DFT results

crystal; symmetry; functional; Weiss temperature [K]
CaRuF6; C2/m; r2SCAN+rVV10; -2.8
Tl2FeSnF6; Pmmn; r2SCAN+U; -3.9
CsKCuCl4; P2_1/m; r2SCAN+U+rVV10; -2.5
CoGeTeO6; P-31c; r2SCAN+U; -25
Y2MnCrO6; P2_1/c; r2SCAN+U; -4.0
GdV(PO4)2; C2; r2SCAN+U; -3.0
gillespite (BaFeSi4O10); -; r2SCAN+U; 0.028
Ag2FeScO4; P-3m1; r2SCAN+U; -89
copper(II) hypophosphite; P2_1/c; r2SCAN+rVV10; 9.1
Gd2H2IBr3; P3m1; r2SCAN+rVV10; -17